First-principles data

We ran r2SCAN shifted to the HSE06 gap on monoclinic Cu2Na3KP2 (space group Pm) and found that its calculated onset energy in excess of the band gap Eg is 0.50 eV, its direct absorption edge (α = 10 μm⁻¹) is 2.02 eV and its ideal PCE at 0.5 μm absorber thickness (direct transitions only) is 17.6 %.

When rhombohedral PuInNa2I6 (space group R3) is calculated with r2SCAN+U, the average volume of sodium atoms by Bader partitioning is 10.6 Å³, the average volume of indium atoms by Bader partitioning is 33.0 Å³, the average volume of plutonium atoms by Bader partitioning is 23.3 Å³ and the average volume of iodine atoms by Bader partitioning is 56.1 Å³.

When the (101) surface of tetragonal In2Co (space group I4/mcm) (10.5-Å-thick slab) is calculated with DFT (PBEsol), the work function is 4.38 eV.

When CeVO3 (space group Pnma) is calculated with r2SCAN+U (remark: the magnetic order is undecided), the total magnetic moment per atom is 0.20 μB per atom.

When tetragonal ordered Nb2W0.5Mo2.5 (space group P4/mmm) is calculated with r2SCAN meta-GGA (remark: metallic, and in good metals electrons carry most of the heat), the B/G is 2.63, the speed of sound (longitudinal) is 5.87 km/s, the sound velocity vT (shear mode) is 2.95 km/s, the mean sound speed is 3.31 km/s, the ΘD is 387 K and the glass limit of κ_lat is 1.0 W/m·K.

When rhombohedral AlPd6La2 (space group R-3m) is calculated with r2SCAN meta-GGA, the magnitude of e²qQ/h at the Pd site is 169 MHz, the maximum palladium nuclear quadrupole resonance (NQR) frequency is 46.4 MHz, the EFG Vzz (Al) is -2.54 ×10²¹ V/m², the (Vxx − Vyy)/Vzz at the Al site is 0.00, the magnitude of e²qQ/h at the Al site is 9.02 MHz and the maximum aluminum nuclear quadrupole resonance (NQR) frequency is 2.71 MHz.

We ran PBEsol+D3 on KCN5O2 (space group Cc) (-1.5% biaxial strain in the (001) plane, other dimensions held) and found that its calculated energy band gap is 2.80 eV.

We ran r2SCAN meta-GGA on hexagonal PtGe (space group P6_3/mmc) and found that its Pt 5d PDOS at EF (states/eV/Pt atom) is 0.29, its Ge 4s PDOS at EF (states/eV/Ge atom) is 0.096 and its Ge 4p PDOS at EF (states/eV/Ge atom) is 0.37.

We ran DFT-LDA on the (110) surface of cubic BiNa2Rb (space group Fm-3m) (14.1-Å-thick slab) and found that its work function is 2.75 eV.

When a vacant O site complexed with substitutional In on the Sn site in alpha-SnO (space group P4/nmm) is calculated with r2SCAN meta-GGA, the metastable (+/0) thermodynamic transition level above the valence band edge is 0.32 eV and the metastable (0/-) thermodynamic transition level above the valence band edge is 0.28 eV.

When monoclinic Al3Cu2Ba2 (space group C2/m) is calculated with r2SCAN meta-GGA, the magnitude of e²qQ/h at the Cu site is 12.3 MHz and the maximum copper nuclear quadrupole resonance (NQR) frequency is 6.21 MHz.

We ran r2SCAN+rVV10 on monoclinic Y6Sb3AsSe2 (space group C2/m) and found that its DOS(EF) is 0.28 per eV per atom.

When La5Sn2Si (space group Pbam) is calculated with r2SCAN meta-GGA, the average volume of lanthanum atoms by Bader partitioning is 27.9 Å³, the average volume of tin atoms by Bader partitioning is 44.7 Å³ and the average volume of silicon atoms by Bader partitioning is 37.9 Å³.

When tetragonal Co5MoTi6 (space group P4/mmm) is calculated with r2SCAN meta-GGA, the D_calc is 6.82 g/cm³, the energy relative to competing phases is 22 meV/atom, the cohesive energy per atom is 5.12 eV per atom and the electronic density of states at the Fermi level N(EF) is 0.67 per eV per atom.

When monoclinic AuAgBa2O4 (space group C2/m) is calculated with DFT (PBEsol), the average distance from the Ba site to its 6 nearest neighbors is 2.698 angstrom.

We ran r2SCAN meta-GGA on CaMnAl4 (space group Pmma) and found that its free-carrier plasma frequency is 3.27 eV, its root-mean-square Fermi velocity is 4.32 ×10⁵ m/s, its product of resistivity and mean free path is 23.2 ×10⁻¹⁶ Ω m², its minimum plasma frequency is 3.15 eV, its maximum Drude plasma frequency is 3.48 eV and its resistivity scaling figure of merit ρλ for the best axis is 22.2 ×10⁻¹⁶ Ω m².

When H at an interstitial site in cubic Hf3GeO8 (space group P-43m) is calculated with r2SCAN with HSE06 band edges, the (+/-) thermodynamic transition level above the valence band edge is 4.23 eV and the (+/-) thermodynamic transition level below the conduction band edge is 1.88 eV.

We ran r2SCAN+rVV10 on monoclinic C14H4O6 (space group P2_1/c) and found that its conduction-band density-of-states effective mass is 3.6 m₀, its effective DOS Nc (T = 300 K) is 1.7e+20 cm^-3, its spacing of the two lowest CBs is 0.00 eV, its hole effective mass is 3.3 m₀, its hole density-of-states effective mass is 5.5 m₀ and its effective valence band density of states (300 K) is 3.3e+20 cm^-3.

When a tetragonal WSi2 (001)/B1 NdTe (100) stack is calculated with r2SCAN+rVV10, the work of separation (WoS) is 2.27 J/m^2, the shortest nearest-neighbour distance across the interface is 3.12 angstrom and the contact potential across the interface is 1.57 eV.

We ran r2SCAN+U on monoclinic Ti7MnSr5Ba3O24 (space group Cm) and found that its bulk modulus B0 is 145 GPa.

When a neutral Ga vacancy in WNi6Ga (space group P4/mmm) (32-atom cell, from the pure elements) is calculated with PET-MAD-S 1.6 (machine-learned potential), the formation energy E_f is 2.64 eV.

We ran r2SCAN meta-GGA on orthorhombic GaCuPd4 (space group Cmmm) and found that its free-carrier plasma frequency is 5.55 eV, its root-mean-square Fermi velocity is 7.15 ×10⁵ m/s, its product of resistivity and mean free path is 12.1 ×10⁻¹⁶ Ω m², its minimum plasma frequency is 4.77 eV, its maximum Drude plasma frequency is 6.24 eV and its resistivity scaling figure of merit ρλ for the best axis is 9.91 ×10⁻¹⁶ Ω m².

When Mn2InC (space group P63/mmc) is calculated with r2SCAN meta-GGA, the total magnetic moment per atom is 0.00 μB per atom.

We ran r2SCAN with HSE06 band edges on substitutional S on the O site in antipolar orthorhombic ZrO2 (Wyckoff position 8c at (0.13, 0.71, 0.37)) (remark: further charges may be stable) and found that its (4+/2+) thermodynamic transition level above the valence band edge is 1.62 eV, its (4+/2+) thermodynamic transition level below the conduction band edge is 3.76 eV, its (2+/0) thermodynamic transition level above the valence band edge is 1.90 eV and its (2+/0) thermodynamic transition level below the conduction band edge is 3.48 eV.